With r²SCAN, we obtain for Mg$_{7}$Ag$_{2}$Au$_{2}$ in Imm2 a L* value of 87, a CIE 1976 a* coordinate of -2, a b* of 0.00 and a CIELAB chroma of 2.

Calculations on Li$_{i}$ in gamma-tricalcium phosphate (defect formation energy minimized over growth conditions) with r²SCAN with HSE06 band edges (remark: further charges may be stable) yield a ΔE$_{f}$(q = +1) with the Fermi energy at the VBM of -1.31 eV.

With HSE, we obtain for MgCd4Te3S2 in Cm a computed energy gap of 1.64 eV.

Calculations on Sr$_{3}$Co$_{2}$TaO$_{9}$ in C2 with HSE yield an electronic dielectric constant of 7.91, an optical index n of 2.81, a linear birefringence of 1.081, a R (below E$_{g}$) of 0.226 and a clamped-ion polarisability of 30.2 Å³ per formula unit.

When Cr2GaC (MAX phase, P63/mmc) is measured, the bulk modulus is 188 GPa. Calculations on Cr2GaC in R3m with r²SCAN yield a volume scaling exponent of the magnetic moment of 2.39 and a bulk modulus B of 143 GPa.

Calculations on CoInO$_{3}$ in Pnma with r²SCAN+U yield a convex hull distance ΔE$_{hull}$ of 88 meV/atom and a D$_{calc}$ of 7.52 g/cm3.

With r²SCAN+rVV10, we obtain for TaAs(101) on PtSe$_{2}$(0001) a work of separation of 1.06 J m-2, a shortest interfacial contact distance of 2.56 angstrom and a contact potential difference Φ(TaAs) − Φ(PtSe$_{2}$) of -0.21 eV.

Calculations on HfPt$_{3}$B in Pm$\bar{3}$m (constrained to the HfRh$_{3}$B lattice) with HSE yield a lowest optical phonon frequency at Γ (imaginary shown as negative) of -101.1 cm⁻¹.

With r²SCAN, we obtain for Mg$_{2}$RuIrSn$_{4}$ in Amm2 a ⟨V$_{Bader}$⟩(Mg) of 7.1 Å3, a ⟨V$_{Bader}$⟩(Ru) of 25.4 Å3, a ⟨V$_{Bader}$⟩(Ir) of 28.7 Å3 and a ⟨V$_{Bader}$⟩(Sn) of 23.7 Å3.

With HSE, we obtain for H$_{i}$ in non-crystalline Hf$_{18.18}$N$_{18.18}$O$_{45.45}$Si$_{18.18}$ (avg. over sites, E$_{F}$ = 0 at the VBM, H$_{2}$ molecule reference) (remark: this method failed its lab check in oxides; a learned potential made the glass; the carrier often lies away from the defect) a formation energy of the 0 charge state of 1.17 eV.

Calculations on ZrPdGe in Pnma with r²SCAN yield a K$_{0}$ of 161 GPa.

With r²SCAN+SOC, we obtain for YPd$_{2}$Sb in P6$_{3}$/mmc (remark: doubtful: it includes the strain energy of another functional's geometry) an E$_{form}$ of -0.95 eV per atom.

Calculations on S on Te's site in Cu3VTe3S in R3m (in the growth that favours it most) with r²SCAN with HSE06 band edges yield a ΔE$_{f}$(q = 0) with the Fermi energy at the VBM of 0.14 eV.

Calculations on Y$_{6}$CTe$_{5}$ in C2/m with r²SCAN+rVV10 yield an absorptive part of the interband relative permittivity at 0.5 eV of 18, an absorptive part of the interband relative permittivity at 0.75 eV of 5.0, an absorptive part of the interband relative permittivity at 1 eV of 5.3, an absorptive part of the interband relative permittivity at 1.25 eV of 12, an absorptive part of the interband relative permittivity at 1.5 eV of 6.5 and an absorptive part of the interband relative permittivity at 2 eV of 3.7.

Calculations on KRhS2 in R-3m with GGA-PBEsol yield an E$_{form}$ of -0.54 eV per atom.

With r²SCAN, we obtain for Ti$_{2}$Pd$_{2}$Au$_{2}$InAl in P$\bar{4}$m2 a density of states at the Fermi energy of 0.52 per eV per atom.

Calculations on La2Au in R-3m with GGA-PBEsol yield a lowest optical phonon frequency at Γ (imaginary shown as negative) of 68.12 cm⁻¹.

Calculations on Sc$_{4}$SiSe$_{3}$ in I4/mmm with r²SCAN yield a ⟨V$_{Bader}$⟩(Sc) of 11.4 Å3, a ⟨V$_{Bader}$⟩(Si) of 30.5 Å3 and a ⟨V$_{Bader}$⟩(Se) of 29.1 Å3.

With r²SCAN, we obtain for the (20$\bar{1}$) face of Cu$_{2}$Al$_{2}$Se$_{3}$S in C2 (terminated by Cu over S, from the bulk band edges) an E$_{vac}$ − E$_{VBM}$ of 5.27 eV.

Calculations on Zr$_{3}$NiIr$_{2}$Zn$_{2}$Ga in Amm2 with r²SCAN yield a R at λ = 450 nm of 55 %, a R at λ = 550 nm of 55 %, a R at λ = 633 nm of 53 % and a R at λ = 650 nm of 52 %.

Calculations on Cd$_{2}$Hg$_{4}$Se$_{3}$S$_{3}$ in P1 with Stillinger-Weber (force field) yield a lowest optical phonon frequency at Γ (imaginary shown as negative) of 56.71 cm⁻¹.

Calculations on ordered ZnTe$_{0.5}$S$_{0.5}$ in I$\bar{4}$2d (temperature: 600, bands: hse06, carriers: holes, doping: 19) with derived from AMSET without the carriers' screening of phonons (r²SCAN's bands fitted to HSE06's, with spin-orbit coupling), and from the phonons' Boltzmann equation (r²SCAN) yield a p-type zT_max at 600 K with κ$_{lat}$ extrapolated from 300 K of 0.081.

Calculations on YLuTa2O8 in C2 with r²SCAN (remark: doubtful) yield a conduction-band effective mass of 1.42 m₀.

Calculations on Ag$_{5}$Br$_{4}$F$_{2}$ in C2/m with r²SCAN+rVV10 yield a n(Ag 4d) per atom summed over filled states of 9.8, a centre of gravity of the occupied Ag 4d states with respect to the Fermi energy of -2.77 eV, a n(Br 4p) per atom summed over filled states of 5.4, a centre of gravity of the occupied Br 4p states with respect to the Fermi energy of -2.62 eV, a n(F 2p) per atom summed over filled states of 5.7 and a centre of gravity of the occupied F 2p states with respect to the Fermi energy of -4.15 eV.